* KH3F4 [R-3c]: r2SCAN shifted to the HSE06 gap refractive index in the long-wavelength limit 1.33, high-frequency dielectric constant 1.77, index of refraction at 589 nm 1.33, zero-frequency electronic birefringence Δn(0) 0.043, 589 nm birefringence 0.043, reciprocal dispersive power 130
* Mn2Cs3Br2Cl5 [I4/mmm]: r2SCAN+U+rVV10 Cs 5p orbital occupancy per atom 6.0, Cs 5p-band center vs. VBM (occupied states) -6.33 eV, Mn 3d orbital occupancy per atom 5.2, Mn 3d-band center vs. VBM (occupied states) -2.65 eV, Br 4p orbital occupancy per atom 5.7, Br 4p-band center vs. VBM (occupied states) -0.95 eV
* GaAlN2 [R3m]: r2SCAN lowest zone-centre optic mode frequency (negative when imaginary) 186.5 1/cm, average κL at 300 K 155.3 W/mK, κL (⊥ c, 300 K) 174.1 W/mK, phonon thermal conductivity along the c-axis at 300 K 117.6 W/mK, directionally averaged lattice thermal conductivity at 300 K without isotope scattering 168.7 W/mK
* Y(HF)(BF4)2F [P21/m]: r2SCAN (remark: has imaginary modes) wavenumber of the most imaginary phonon mode -24 1/cm, maximum phonon frequency 3338 1/cm, highest Γ-point LO phonon wavenumber 3338 1/cm